First-principles data

TiFeCoAl in F-43m by r²SCAN (remark: signs depend on the cell's orientation) → piezoelectric matrix element e14 (stress-charge form) -0.39 C/m2
amorphous Hf44Zr32Al16Ta8 oxide by r2SCAN+rVV10 (remark: a learned potential made the glass; this method failed its lab check; its conductivities tend to be low) → k_AF (T = 100 K) 0.402 W/mK, k_AF (T = 150 K) 0.576 W/mK, k_AF (T = 200 K) 0.708 W/mK, k_AF (T = 250 K) 0.805 W/mK, k_AF (T = 400 K) 0.963 W/mK, k_AF (T = 500 K) 1.01 W/mK
tetragonal LaPd2Au in P4/mmm by r²SCAN → ε_2 at 0.5 eV excluding the intraband (Drude) term 17, ε_2 at 0.75 eV excluding the intraband (Drude) term 25, ε_2 at 1 eV excluding the intraband (Drude) term 33, ε_2 at 1.25 eV excluding the intraband (Drude) term 33, ε_2 at 1.5 eV excluding the intraband (Drude) term 25, ε_2 at 2 eV excluding the intraband (Drude) term 17
TaWC in P3m1 by r²SCAN → ε_2 at 0.5 eV excluding the intraband (Drude) term 14, ε_2 at 0.75 eV excluding the intraband (Drude) term 17, ε_2 at 1 eV excluding the intraband (Drude) term 28, ε_2 at 1.25 eV excluding the intraband (Drude) term 30, ε_2 at 1.5 eV excluding the intraband (Drude) term 32, ε_2 at 2 eV excluding the intraband (Drude) term 21
hexagonal Ti2RhPtIn2 in P-6m2 by SevenNet-l3i5 (machine-learned potential) → G_VRH 20.13 GPa, VRH-averaged elastic modulus E 57.63 GPa, C11 179.7 GPa, C12 156.8 GPa, C13 87.77 GPa, C33 237.8 GPa
orthorhombic Mn2Co in Imma by r²SCAN → magnetisation μ_0M 1.53 T, P(E_F) 32 %
Ca2Bi2O5 in P21/c, Bi vacancy, in the growth that favours it most by r2SCAN with HSE06 band edges (remark: By its imaginary polar vibration the perfect crystal would distort at 0 K, and these numbers are for the undistorted form) → formation energy for E_F in the middle of the band gap 0.55 eV
trigonal SrSn2Se3 in P-3m1 by PBEsol (remark: without LO-TO splitting) → top zone-centre optical mode 164 1/cm
monoclinic RbBa2P5O15 in Pc by r²SCAN → pressure derivative of the band gap 70.8 meV/GPa, theoretical derivative of the band gap with respect to ln V -2.97 eV, theoretical volume deformation potential of the minimum direct band gap -3.28 eV, bulk modulus −V(∂P/∂V) 42.0 GPa
tetragonal Cd3SiO5 in P4/nmm by r²SCAN → vibrational Helmholtz free energy at 50 K 65 meV atom⁻¹, vibrational Helmholtz free energy at 100 K 62 meV atom⁻¹, vibrational Helmholtz free energy at 200 K 49 meV atom⁻¹, vibrational Helmholtz free energy at 298 K 29 meV atom⁻¹, vibrational Helmholtz free energy at 600 K -70 meV atom⁻¹, vibrational Helmholtz free energy at 1000 K -256 meV atom⁻¹
trigonal Sc2Pd3Al in P-3m1, Cd atom occupying an Al lattice site (Cd_Al), 1 in every 8 substituted by PBEsol → ΔE_sub 0.7 eV
orthorhombic CeTbSe2S in Cmcm by r2SCAN+rVV10 → formation energy from the elements -2.3 eV per atom
brannerite-type CuV2O6 in C2/m, gap: HSE06, wavelength: 193, period: 100, width: 30, height: 200 by r2SCAN with the gap of HSE06, with independent particles → Re(ñ) of the film at 193 nm 2.38, imaginary part of the film's refractive index at 193 nm 1.52
orthorhombic Mo3MnB4 in Pmm2 by r²SCAN → bare conduction-electron plasma energy E_p 4.61 eV, unscreened plasma energy (minimum over polarisation directions) 4.09 eV, plasmonic FOM (−Re ε/Im ε) at 633 nm 0.05, solar absorptance of an opaque sample 39 %, visible light transmittance of a 10 nm film 20 %, bandwidth of hyperbolic dispersion 0.00 eV
CaY2Ga9 in P4/mmm by r²SCAN → plasma frequency 6.63 eV, root-mean-square Fermi velocity 8.90 ×10⁵ m/s, electrical resistivity times electron MFP 10.7 ×10⁻¹⁶ Ω m², minimum plasma energy ħω_p 6.63 eV, largest principal value of ω_p 6.64 eV, product of resistivity and electron mean free path along the most favourable axis 10.7 ×10⁻¹⁶ Ω m²
Sc3Mg2Hf2 in Cmmm by r²SCAN → ⟨V_Bader⟩(Sc) 18.3 Å^3, ⟨V_Bader⟩(Mg) 22.6 Å^3, ⟨V_Bader⟩(Hf) 32.1 Å^3